Computed values

crystal  space group  method  single-crystal elastic constant C11 [GPa]  single-crystal elastic constant C12 [GPa]  single-crystal elastic constant C13 [GPa]  single-crystal elastic constant C33 [GPa]  single-crystal elastic constant C44 [GPa]  single-crystal elastic constant C14 [GPa]
rhombohedral Cs3Tb2Br9  R-3c, no. 167  r²SCAN+rVV10  31.0  11.1  8.8  27.5  5.4  0.1